CrAgSrF6 [P2_1/c, monoclinic] was studied in r2SCAN+U, where its conduction-band density-of-states effective mass equals 0.58 m_e, its conduction band effective density of states N_c at room temperature equals 1.1e+19 per cm³, its splitting between the lowest CB and the next like-spin CB equals 0.20 eV, its E_CBM(opposite spin) − E_CBM equals 0.13 eV, its m_h equals 12 m_e and its DOS effective mass m*_DOS (holes) equals 6.7 m_e.
HfAc2Tl2S6 [C2/m, monoclinic] was studied in r2SCAN+rVV10, where its conduction-band density-of-states effective mass equals 0.99 m_e, its conduction band effective density of states N_c at room temperature equals 2.5e+19 per cm³, its energy difference between the first and second conduction bands equals 0.36 eV, its m_h equals 0.58 m_e, its DOS effective mass m*_DOS (holes) equals 0.65 m_e and its valence band effective density of states N_v at room temperature equals 1.3e+19 per cm³.
Rb2NaPaTe4 [P2/m] was studied in r2SCAN+rVV10, where its conduction-band density-of-states effective mass equals 17 m_e, its conduction band effective density of states N_c at room temperature equals 1.7e+21 per cm³, its energy difference between the first and second conduction bands equals 0.00 eV, its m_h equals 2.1 m_e, its DOS effective mass m*_DOS (holes) equals 3.2 m_e and its valence band effective density of states N_v at room temperature equals 1.5e+20 per cm³.
Within r2SCAN+rVV10, InP (indium monophosphide) [P4_2/mnm, tetragonal] is found to have a conduction-band density-of-states effective mass of 0.093 m_e, a conduction band effective density of states N_c at room temperature of 7.1e+17 per cm³, an energy difference between the first and second conduction bands of 0.55 eV, a m_h of 0.70 m_e, a DOS effective mass m*_DOS (holes) of 1.4 m_e and a valence band effective density of states N_v at room temperature of 4.3e+19 per cm³. Experimentally, InP (zincblende, F-43m) has a hole mass of 0.6 m_e.
Within DFT-r2SCAN, PaSrNa2F8 [I-4m2, tetragonal] is found to have a conduction-band density-of-states effective mass of 13 m_e, a conduction band effective density of states N_c at room temperature of 1.2e+21 per cm³, a splitting between the lowest CB and the next like-spin CB of 0.02 eV, an E_CBM(opposite spin) − E_CBM of 0.65 eV, a DOS effective mass m*_DOS (holes) of 22 m_e and a valence band effective density of states N_v at room temperature of 2.7e+21 per cm³.
Within r2SCAN+U, VMgF4 [Cmmm, orthorhombic] is found to have a conduction-band density-of-states effective mass of 0.55 m_e, a conduction band effective density of states N_c at room temperature of 1e+19 per cm³, a splitting between the lowest CB and the next like-spin CB of 1.08 eV, a DOS effective mass m*_DOS (holes) of 42 m_e, a valence band effective density of states N_v at room temperature of 6.7e+21 per cm³ and a separation of the two highest valence bands in the VBM spin channel of 0.07 eV.
Within r2SCAN+rVV10, MnY3K3S8 [R-3m, rhombohedral] is found to have a conduction-band density-of-states effective mass of 1.3 m_e, a conduction band effective density of states N_c at room temperature of 3.9e+19 per cm³, a splitting between the lowest CB and the next like-spin CB of 0.23 eV, a m_h of 1.0 m_e, a DOS effective mass m*_DOS (holes) of 2.1 m_e and a valence band effective density of states N_v at room temperature of 7.9e+19 per cm³.
Within r2SCAN+rVV10, C10H19N2O4P [P21] is found to have a conduction-band density-of-states effective mass of 16 m_e, a conduction band effective density of states N_c at room temperature of 1.7e+21 per cm³, an energy difference between the first and second conduction bands of 0.00 eV, a m_h of 20 m_e, a DOS effective mass m*_DOS (holes) of 14 m_e and a valence band effective density of states N_v at room temperature of 1.3e+21 per cm³.
Within r2SCAN+rVV10, Y3AsTe3 [P6_3/m, hexagonal] is found to have a conduction-band density-of-states effective mass of 2.1 m_e, a conduction band effective density of states N_c at room temperature of 7.4e+19 per cm³, an energy difference between the first and second conduction bands of 0.00 eV, a m_h of 0.20 m_e, a DOS effective mass m*_DOS (holes) of 0.27 m_e and a valence band effective density of states N_v at room temperature of 3.5e+18 per cm³.
Within DFT-r2SCAN, SrKF3 [Pnma, orthorhombic] is found to have a conduction-band density-of-states effective mass of 0.56 m_e, a conduction band effective density of states N_c at room temperature of 1.1e+19 per cm³, an energy difference between the first and second conduction bands of 1.69 eV, a m_h of 21 m_e, a DOS effective mass m*_DOS (holes) of 38 m_e and a valence band effective density of states N_v at room temperature of 5.8e+21 per cm³.
La4N2Se3 [C2/c, monoclinic] was studied in r2SCAN+rVV10, where its conduction-band density-of-states effective mass equals 2.1 m_e, its conduction band effective density of states N_c at room temperature equals 7.5e+19 per cm³, its energy difference between the first and second conduction bands equals 0.38 eV, its m_h equals 1.7 m_e, its DOS effective mass m*_DOS (holes) equals 4.7 m_e and its valence band effective density of states N_v at room temperature equals 2.6e+20 per cm³.
Cr2MnTlO8 [C2/m, monoclinic] was studied in r2SCAN+U, where its conduction-band density-of-states effective mass equals 7.7 m_e, its conduction band effective density of states N_c at room temperature equals 5.4e+20 per cm³, its splitting between the lowest CB and the next like-spin CB equals 0.62 eV, its m_h equals 11 m_e, its DOS effective mass m*_DOS (holes) equals 8.0 m_e and its valence band effective density of states N_v at room temperature equals 5.7e+20 per cm³.
CuDyCaSe3 [Cmcm, orthorhombic] was studied in DFT-r2SCAN, where its conduction-band density-of-states effective mass equals 0.88 m_e, its conduction band effective density of states N_c at room temperature equals 2.1e+19 per cm³, its energy difference between the first and second conduction bands equals 0.33 eV, its m_h equals 0.89 m_e, its DOS effective mass m*_DOS (holes) equals 1.1 m_e and its valence band effective density of states N_v at room temperature equals 3e+19 per cm³.
Within r2SCAN+U, CrPO4·H2O [C2/c] is found to have a conduction-band density-of-states effective mass of 7.7 m_e, a conduction band effective density of states N_c at room temperature of 5.4e+20 per cm³, a splitting between the lowest CB and the next like-spin CB of 0.57 eV, an E_CBM(opposite spin) − E_CBM of 1.04 eV, a m_h of 3.1 m_e and a DOS effective mass m*_DOS (holes) of 5.7 m_e.
Within r2SCAN+rVV10, CsAgHfS3 [P21/m] is found to have a conduction-band density-of-states effective mass of 1.3 m_e, a conduction band effective density of states N_c at room temperature of 3.8e+19 per cm³, an energy difference between the first and second conduction bands of 0.26 eV, a m_h of 1.0 m_e, a DOS effective mass m*_DOS (holes) of 2.0 m_e and a valence band effective density of states N_v at room temperature of 6.9e+19 per cm³.
Within DFT-r2SCAN, RaCuCmO2(BO3) [P4bm, tetragonal] is found to have a conduction-band density-of-states effective mass of 1.9 m_e, a conduction band effective density of states N_c at room temperature of 6.3e+19 per cm³, a splitting between the lowest CB and the next like-spin CB of 3.32 eV, a m_h of 0.67 m_e, a DOS effective mass m*_DOS (holes) of 2.4 m_e and a valence band effective density of states N_v at room temperature of 9.4e+19 per cm³.